First-principles data

intermetallic ScPdGa (No. 187)
functional: DFT (PBEsol)
unit-cell volume: 50.67 Å³
number of formula units Z: 1

NaCl-type baria
functional: rigid-ion Morse (force field)
volume of the unit cell (Z = 4): 166.5 Å³
volume per atom: 20.81 Å³